First-principles data

Compound, Space group, Theory, Result
chalcopyrite ZnGeAs2, I-42d, r2SCAN+rVV10, volume of the conventional unit cell 356.2 Å³; number of atoms in the cell 16
gallium phosphide (GaP), -, PBE+D3(BJ), volume of the conventional unit cell 165.3 Å³; number of atoms in the cell 8
ullmannite-type IrBiSe, -, r²SCAN, volume of the conventional unit cell (Z = 4) 255.9 Å³; volume per atom 21.33 Å³
Si3GeCSn, Cm, r²SCAN, volume of the conventional unit cell (24 atoms) 454.2 Å³; volume per atom 18.92 Å³
hexagonal Hf4AuGeN2, P-6m2, r²SCAN, volume of the conventional unit cell (8 atoms) 124.0 Å³
monoclinic Ba2YInAg2S2Se4, C2/m, r²SCAN, volume of the conventional unit cell (Z = 2) 618.2 Å³
monoclinic InGaS3, C2/m, PBEsol, volume of the conventional unit cell 431.3 Å³; number of atoms in the cell 20
orthorhombic Ba4AgAu3As2P2, Imm2, r²SCAN, volume of the conventional unit cell 642.5 Å³; number of atoms in the cell 24
tetragonal TaPt6Sb, P4/mmm, HSE06, volume of the conventional unit cell 128.7 Å³; number of formula units Z 1
cubic PbGa2O4, Fd-3m, PBEsol, volume of the conventional unit cell 713.6 Å³; number of formula units Z 8
BiRuO3, R3c, MACE-MPA-0 (machine-learned potential), "volume of the conventional unit cell (hexagonal axes, Z = 6) 383.5 Å³"
monoclinic Fe2B7, C2/m, r²SCAN, volume of the conventional unit cell (Z = 8) 524.2 Å³
monoclinic Sr7Pb2Be6Ti8O31, P2, r²SCAN, volume of the conventional unit cell (54 atoms) 604.8 Å³; volume per atom 11.20 Å³
monoclinic Mg2ZrSO3, Cm, MACE-MPA-0 (machine-learned potential), volume of the conventional unit cell 214.0 Å³; number of atoms in the cell 14
monoclinic CdZnSe2, Cm, r2SCAN+SOC, volume of the conventional unit cell 409.5 Å³; number of formula units Z 4
cubic AgScS2, Fd-3m, r2SCAN+rVV10, volume of the conventional unit cell 1223 Å³; number of atoms in the cell 64; volume per atom 19.11 Å³